Crystal & Symmetry & Method & Remark & Result \\
\hline
β-silver monoiodide & P6$_{3}$mc, No. 186 & BEEF-vdW & - & volume of the conventional unit cell 153.5 Å³; number of atoms in the cell 4; volume per atom 38.37 Å³ \\
SrPd$_{2}$P$_{4}$ (strontium palladium phosphide) & I4/mmm, No. 139 & r2SCAN+SOC & - & volume of the conventional unit cell (Z = 2) 271.4 Å³; volume per atom 19.38 Å³ \\
NaCrSiO$_{4}$ & P1, No. 1 & GGA-PBE & - & volume of the conventional unit cell (14 atoms) 156.8 Å³ \\
ZrPd2Si2 & I4/mmm & MACE-MPA-0 (machine-learned potential) & - & volume of the conventional unit cell 157.6 Å³; number of formula units Z 2 \\
scheelite LuNbO4 & I41/a & BLYP & - & volume of the conventional unit cell (24 atoms) 305.5 Å³ \\
CdZn2S3 & P3m1 & GGA-PBE & - & volume of the conventional unit cell 264.3 Å³; number of atoms in the cell 12 \\
lanthanum sulfoiodide (LaSI) & Cmcm, No. 63 & GGA-PBE & - & volume of the conventional unit cell (Z = 4) 558.5 Å³ \\
SrMgGa$_{3}$ intermetallic & I$\bar{4}$m2, No. 119 & DFT-LDA & - & volume of the conventional unit cell (Z = 2) 209.1 Å³ \\
Mn$_{2}$Co$_{3}$Si (manganese cobalt silicide) & Cmmm, No. 65 & r²SCAN & - & volume of the conventional unit cell (24 atoms) 267.4 Å³ \\
3R-zirconium(II) chloride & - & PET-OMATPES (a learned potential that was trained on r2SCAN), at its own relaxed structure and not DFT's & - & volume of the conventional unit cell (hexagonal axes) 202.7 Å³; number of atoms in the cell 9 \\
AuCdAl intermetallic & F$\bar{4}$3m, No. 216 & r²SCAN & - & volume of the conventional unit cell 247.9 Å³; number of formula units Z 4 \\
Cs$_{3}$RbAs$_{4}$H$_{4}$ & P1, No. 1 & HSE & - & volume of the conventional unit cell 357.0 Å³; number of formula units Z 1 \\
scandium orthoaluminate (ScAlO$_{3}$) & R3c, No. 161 & r²SCAN & - & volume of the conventional unit cell (hexagonal axes) 292.8 Å³; number of formula units Z 6 \\
CsNdNb$_{2}$O$_{7}$ (cesium neodymium niobium oxide) & Pmc2$_{1}$, No. 26 & r²SCAN & - & volume of the conventional unit cell 337.5 Å³; number of formula units Z 2; volume per atom 15.34 Å³ \\
β-gallium sesquiselenide & - & GGA-PBE & - & volume of the conventional unit cell (20 atoms) 523.8 Å³ \\
CBi & C2/m, No. 12 & r2SCAN+rVV10 & - & volume of the conventional unit cell (Z = 4) 225.2 Å³ \\
CrMn$_{3}$P$_{4}$ (chromium manganese phosphide) & Pm, No. 6 & GGA-PBE & - & volume of the conventional unit cell (Z = 1) 96.88 Å³ \\
K2BaTiO4 & Pnma & HSE06+D3 & - & volume of the conventional unit cell 547.2 Å³; number of formula units Z 4 \\
Li$_{2}$La$_{4}$AgAuO$_{4}$Se$_{4}$ & I$\bar{4}$2m, No. 121 & r²SCAN & - & volume of the conventional unit cell 621.5 Å³; number of formula units Z 2 \\
Ca$_{2}$ScAg$_{2}$ intermetallic & P4/mbm, No. 127 & r²SCAN & - & volume of the conventional unit cell (10 atoms) 261.0 Å³ \\
GeSc2Sb2Te7 & P3m1 & DFT-LDA & - & volume of the conventional unit cell (Z = 1) 348.7 Å³ \\
K$_{6}$Ni$_{7}$F$_{21}$ (potassium nickel fluoride) & R$\bar{3}$, No. 148 & r2SCAN+U & - & volume of the conventional unit cell (hexagonal axes, 102 atoms) 1320 Å³ \\
C4H4O2N2 & P21/c & r2SCAN+rVV10 & - & volume of the conventional unit cell 220.3 Å³; number of formula units Z 2 \\
iron disilicide (FeSi$_{2}$) & C2/m, No. 12 & DFT-LDA & - & volume of the conventional unit cell 140.8 Å³; number of formula units Z 4; volume per atom 11.74 Å³ \\
PbWO$_{5}$ (lead tungsten oxide) & Pm, No. 6 & r²SCAN & - & volume of the conventional unit cell 193.8 Å³; number of atoms in the cell 14 \\
Cd$_{3}$Zn$_{2}$Se$_{5}$ (cadmium zinc selenide) & Imm2, No. 44 & SevenNet-0+D3(BJ) (machine-learned potential) & - & volume of the conventional unit cell 523.4 Å³; number of formula units Z 2; volume per atom 26.17 Å³ \\
YB$_{7}$O$_{12}$ & P$\bar{3}$, No. 147 & r²SCAN & - & volume of the conventional unit cell (40 atoms) 456.4 Å³ \\
PbHgS$_{2}$ (lead mercury sulfide) & P3m1, No. 156 & r2SCAN+D3(BJ) & doubtful & volume of the conventional unit cell (8 atoms) 232.8 Å³ \\
monoclinic UFeGe & - & r²SCAN & - & volume of the conventional unit cell 215.8 Å³; number of formula units Z 4 \\
Ca$_{2}$AuZn intermetallic & Amm2, No. 38 & r²SCAN & - & volume of the conventional unit cell 205.2 Å³; number of formula units Z 2 \\
FeIn$_{31}$Sn$_{16}$Se$_{16}$ (iron indium tin selenide) & P2, No. 3 & r2SCAN+rVV10 & - & volume of the conventional unit cell 2059 Å³; number of formula units Z 1; volume per atom 32.17 Å³ \\
Ca$_{2}$Pd$_{2}$Zn intermetallic & C2/m, No. 12 & r²SCAN & - & volume of the conventional unit cell (10 atoms) 212.3 Å³ \\